According to DFT-r2SCAN, K3AgMg2F9 (potassium silver magnesium fluoride) (C2/m) has a nearest-neighbour bond length d(Mg–F) of 1.96 Å, a nearest-neighbour bond length d(Ag–F) of 2.05 Å and a nearest-neighbour bond length d(K–F) of 2.77 Å. At the r²SCAN+U level, SrNpF6 (strontium neptunium fluoride) (Fm-3m) shows a nearest-neighbour bond length d(Np–F) of 2.17 Å and a nearest-neighbour bond length d(Sr–F) of 2.42 Å. According to r²SCAN+U, Li6Ce4F19 (I23) has a nearest-neighbour bond length d(Li–F) of 1.89 Å and a nearest-neighbour bond length d(Ce–F) of 2.37 Å. At the r²SCAN+rVV10 level, LuPSe4 (P-1) shows a nearest-neighbour bond length d(P–Se) of 2.17 Å and a nearest-neighbour bond length d(Lu–Se) of 2.78 Å. At the DFT-r2SCAN level, intermetallic Sc2RhPd5 (Pbam) shows a nearest-neighbour bond length d(Sc–Pd) of 2.76 Å, a nearest-neighbour bond length d(Sc–Rh) of 2.76 Å and a dNN(Pd–Pd) of 2.80 Å. According to DFT-r2SCAN, Mg2Ga6Ge (Immm) has a dNN(Ga–Ga) of 2.72 Å, a nearest-neighbour bond length d(Ga–Ge) of 2.79 Å and a nearest-neighbour bond length d(Mg–Ge) of 2.93 Å. According to DFT-r2SCAN, Ni8GeAs2 (C2/m) has a nearest-neighbour bond length d(Ni–As) of 2.28 Å and a nearest-neighbour bond length d(Ni–Ge) of 2.41 Å. According to DFT-r2SCAN, NpFe2Si2 (neptunium iron silicide) (I4/mmm) has a nearest-neighbour bond length d(Fe–Si) of 2.34 Å and a nearest-neighbour bond length d(Np–Si) of 3.09 Å. At the DFT-r2SCAN level, Rb3K3HgF8 (R-3m) shows a nearest-neighbour bond length d(Hg–F) of 2.33 Å, a nearest-neighbour bond length d(K–F) of 2.66 Å and a nearest-neighbour bond length d(Rb–F) of 2.77 Å. At the DFT-r2SCAN level, Sr3Rh2O6 (strontium rhodium oxide) (R-3c) shows a nearest-neighbour bond length d(Rh–O) of 2.03 Å and a nearest-neighbour bond length d(Sr–O) of 2.50 Å. According to r²SCAN+rVV10, MgSn4Se5 (magnesium tin selenide) (R-3m) has a nearest-neighbour bond length d(Mg–Se) of 2.81 Å and a nearest-neighbour bond length d(Sn–Se) of 2.97 Å. According to r²SCAN+rVV10, Ba6AsS3Br2 (C2/m) has a nearest-neighbour bond length d(Ba–S) of 3.14 Å, a nearest-neighbour bond length d(Ba–As) of 3.23 Å and a nearest-neighbour bond length d(Ba–Br) of 3.37 Å. At the DFT-r2SCAN level, CoNi (C2) shows a dNN(Co–Co) of 2.45 Å and a dNN(Ni–Ni) of 2.45 Å. According to DFT-r2SCAN, intermetallic SrCo2Ga (P6_3/mmc) has a nearest-neighbour bond length d(Co–Ga) of 2.41 Å and a nearest-neighbour bond length d(Sr–Co) of 2.89 Å. According to DFT-r2SCAN, Li3IrH6 (Pnma) has a nearest-neighbour bond length d(Ir–H) of 1.64 Å and a nearest-neighbour bond length d(Li–H) of 1.85 Å. According to DFT-r2SCAN, PtSi3P2 (P1) has a nearest-neighbour bond length d(Si–P) of 2.24 Å, a dNN(Si–Si) of 2.35 Å and a nearest-neighbour bond length d(Pt–Si) of 2.37 Å. According to DFT-r2SCAN, intermetallic MgFe2Rh4Al (P4/mmm) has a nearest-neighbour bond length d(Fe–Rh) of 2.58 Å, a nearest-neighbour bond length d(Rh–Al) of 2.58 Å and a nearest-neighbour bond length d(Mg–Rh) of 2.62 Å. At the DFT-r2SCAN level, K4Hf5O12 (potassium hafnium oxide) (P-3m1) shows a nearest-neighbour bond length d(Hf–O) of 1.95 Å and a nearest-neighbour bond length d(K–O) of 2.66 Å. According to DFT-r2SCAN, Pt8Cu2Al (C2/m) has a nearest-neighbour bond length d(Pt–Cu) of 2.65 Å, a dNN(Pt–Pt) of 2.68 Å and a nearest-neighbour bond length d(Pt–Al) of 2.69 Å. According to DFT-r2SCAN, Ba2CuAu6Sn (C2/m) has a nearest-neighbour bond length d(Cu–Au) of 2.52 Å, a nearest-neighbour bond length d(Au–Sn) of 2.71 Å and a nearest-neighbour bond length d(Ba–Au) of 3.50 Å. At the DFT-r2SCAN level, K3TlCr2O8 (P-3m1) shows a nearest-neighbour bond length d(Cr–O) of 1.62 Å, a nearest-neighbour bond length d(K–O) of 2.54 Å and a nearest-neighbour bond length d(Tl–O) of 2.67 Å. At the r²SCAN+U level, Tl2ZnV3F12 (thallium zinc vanadium fluoride) (C2/m) shows a nearest-neighbour bond length d(V–F) of 1.91 Å, a nearest-neighbour bond length d(Zn–F) of 2.00 Å and a nearest-neighbour bond length d(Tl–F) of 2.77 Å. According to DFT-r2SCAN, W3RhB3 (tungsten rhodium boride) (Cmcm) has a dNN(B–B) of 1.84 Å, a nearest-neighbour bond length d(Rh–B) of 2.17 Å and a nearest-neighbour bond length d(W–B) of 2.29 Å. At the r²SCAN+rVV10 level, Tl3Sm3HfS8 (thallium samarium hafnium sulfide) (R-3m) shows a nearest-neighbour bond length d(Hf–S) of 2.58 Å, a nearest-neighbour bond length d(Sm–S) of 2.77 Å and a nearest-neighbour bond length d(Tl–S) of 3.19 Å. According to DFT-r2SCAN, Ba2CuF6 (barium copper fluoride) (I4/mmm) has a nearest-neighbour bond length d(Cu–F) of 1.85 Å and a nearest-neighbour bond length d(Ba–F) of 2.61 Å. At the DFT-r2SCAN level, MoMnIrGe (F-43m) shows a nearest-neighbour bond length d(Mn–Ir) of 2.63 Å, a nearest-neighbour bond length d(Mo–Ge) of 2.63 Å and a nearest-neighbour bond length d(Mo–Mn) of 2.63 Å. At the r²SCAN+rVV10 level, Rb2PoCl6 (Fm-3m) shows a nearest-neighbour bond length d(Po–Cl) of 2.60 Å and a nearest-neighbour bond length d(Rb–Cl) of 3.62 Å. At the DFT-r2SCAN level, perovskite samarium nickelate (Pnma) shows a nearest-neighbour bond length d(Ni–O) of 1.93 Å and a nearest-neighbour bond length d(Sm–O) of 2.32 Å. At the DFT-r2SCAN level, intermetallic LaGa2Al6 (P4/mmm) shows a dNN(Ga–Ga) of 2.50 Å, a nearest-neighbour bond length d(Ga–Al) of 2.63 Å, a dNN(Al–Al) of 2.85 Å and a nearest-neighbour bond length d(La–Ga) of 3.19 Å. According to DFT-r2SCAN, WO(P2O7) (Pnma) has a nearest-neighbour bond length d(P–O) of 1.45 Å and a nearest-neighbour bond length d(W–O) of 1.68 Å. At the r²SCAN+U level, Ca2MnO4 (dicalcium manganate) (Pbam) shows a nearest-neighbour bond length d(Mn–O) of 1.87 Å and a nearest-neighbour bond length d(Ca–O) of 2.28 Å. According to r²SCAN+rVV10, C10H10N2O7S2Zn2 (C2/c) has a nearest-neighbour bond length d(H–O) of 0.97 Å, a nearest-neighbour bond length d(H–C) of 1.08 Å, a nearest-neighbour bond length d(N–C) of 1.34 Å, a dNN(C–C) of 1.38 Å, a nearest-neighbour bond length d(O–S) of 1.53 Å and a nearest-neighbour bond length d(Zn–O) of 1.94 Å.